MnPd15PS15 (P1)
functional: r2SCAN meta-GGA
remark: the magnetic order is undecided
net moment m per formula unit: 0.00 μB

Nb2O3 (C2/c)
functional: r2SCAN meta-GGA
magnetic moment: 0.00 μB/formula unit

InPt6Sc (Fm-3m)
functional: r2SCAN meta-GGA
net moment: 0.00 μB/formula unit

Y3Pt (Pnma)
functional: r2SCAN meta-GGA
magnetic moment: 0.57 μB/formula unit

Ca2FeMoSi2 (P-4m2)
functional: DFT (PBE)
remark: another spin order may be lower
magnetic moment per formula unit: 2.32 μB

SbSn4Te2 (R-3m)
functional: DFT (PBEsol)
net moment per formula unit: 0.00 μB

FeNi3Pd (Cmcm)
functional: DFT (PBEsol)
remark: another spin order may be lower
magnetic moment: 5.14 μB/formula unit

Mn2NiS4 (Fd-3m)
functional: r2SCAN meta-GGA
net moment: 6.00 μB/formula unit

Pb3Y5 (P63/mcm)
functional: BLYP
magnetic moment per formula unit: 0.00 μB

orthorhombic CuGeO3
functional: MGGAC
remark: not the ground state
magnetic moment per formula unit: 1.0 μB

SeSiSr4Te (Pnma)
functional: r²SCAN+rVV10
net magnetic moment: 0.00 μB per formula unit

CoCl2 (P-3m1)
functional: DFT-LDA
remark: other calculations of this phase find no net moment
magnetic moment: 3.0 μB/formula unit

CaH3Ni (Pm-3m)
functional: r2SCAN meta-GGA
magnetic moment per formula unit: 0.00 μB

BaLuPt2 (P21/m)
functional: r2SCAN meta-GGA
total spin moment: 0.00 μB/formula unit

BaCdPd4 (Cmmm)
functional: r2SCAN meta-GGA
magnetic moment per formula unit: 0.00 μB

Ba2SrFeO6 (I4/m)
functional: OFR2
remark: another spin order may be lower
net moment m per formula unit: 4.0 μB